At the SevenNet-0 (machine-learned potential) level, Sr3As4 in Fdd2 shows a unit cell volume of 1651 Å³ and a number of atoms in the cell of 56.

At the r²SCAN+U level, Sr2NiSbO6 in I4/m shows a unit cell volume (Z = 2) of 243.0 Å³.

At the vdW-DF level, inverse spinel MgIn2O4 in Imma shows a unit cell volume of 382.1 Å³, a number of formula units Z of 4 and a volume per atom of 13.65 Å³.

At the PBE level, CsLa4Sb2 in P4/mmm shows a unit cell volume of 286.4 Å³, a number of formula units Z of 1 and a volume per atom of 40.92 Å³.

At the r2SCAN level, MgPt3Zn2 in P4/mmm shows a unit cell volume (Z = 1) of 87.48 Å³.

According to r²SCAN+rVV10, K2BiF5 in Pnma has a unit cell volume of 519.7 Å³, a number of atoms in the cell of 32 and a volume per atom of 16.24 Å³.

According to TPSS, HfIr2In in P4/mmm has a unit cell volume (Z = 1) of 67.69 Å³.

According to r2SCAN, Y2AsSb in R-3m has a unit cell volume (hexagonal axes) of 326.6 Å³, a number of formula units Z of 3 and a volume per atom of 27.21 Å³.

At the HISS level, ordered MnIn0.5Ga0.5 in P4/mmm shows a unit cell volume (4 atoms) of 74.56 Å³ and a volume per atom of 18.64 Å³.

According to r2SCAN, MgCr2S4 in Fd-3m has a unit cell volume of 1054 Å³, a number of formula units Z of 8 and a volume per atom of 18.83 Å³.

According to r²SCAN+rVV10, LiVO3 in C2/c has a unit cell volume (Z = 8) of 398.0 Å³.

According to LDA, Ta2Co2Al in P4/mbm has a unit cell volume of 137.0 Å³, a number of formula units Z of 2 and a volume per atom of 13.70 Å³.

According to PBE, rutile TiO2 has a unit cell volume (Z = 2) of 63.95 Å³ and a volume per atom of 10.66 Å³.

At the LDA level, Cu2SnBr6 in R-3 shows a unit cell volume (hexagonal axes) of 689.0 Å³ and a number of atoms in the cell of 27.

At the HSE06 level, HfVW in P4/nmm shows a unit cell volume of 102.0 Å³, a number of formula units Z of 2 and a volume per atom of 16.99 Å³.

According to r²SCAN+U, MnSbO2F in Cc has a unit cell volume (Z = 4) of 303.6 Å³.

According to r2SCAN, NdAgAs2 in P4/nmm has a unit cell volume (8 atoms) of 173.7 Å³.

At the LDA level, ordered Zn0.25Mg0.75 in P-6m2 shows a unit cell volume (4 atoms) of 77.65 Å³.

According to MACE-MPA-0 (machine-learned potential), Sr2Ag2AsPO8 in Amm2 has a unit cell volume of 427.7 Å³ and a number of formula units Z of 2.

According to r²SCAN+rVV10, KCuCdS2 in P2/c has a unit cell volume of 241.2 Å³ and a number of atoms in the cell of 10.

According to PET-OMat-S (machine-learned potential), HoFe3Cu2 in P6/mmm has a unit cell volume of 86.70 Å³ and a number of atoms in the cell of 6.

At the PBEsol level, Sc2NbSbO8 in Cm shows a unit cell volume (Z = 2) of 327.4 Å³.

According to r2SCAN, NiPd3Au3Al in C222 has a unit cell volume of 485.7 Å³ and a number of atoms in the cell of 32.

According to r2SCAN, Pd6BH3 in P31m has a unit cell volume (10 atoms) of 109.4 Å³.